- hexagonal Ba₇H₁₂F₂ (P6̄): r²SCAN shifted to the HSE06 gap direct absorption onset at α = 1 μm⁻¹ 4.54 eV, theoretical blueshift of the absorption onset from the bandgap 0.13 eV, direct absorption onset at α = 10 μm⁻¹ 4.86 eV, α_dir(589 nm) 0.00 per μm, theoretical maximum power conversion efficiency of a 0.5 μm thick solar cell from direct absorption 0.0 %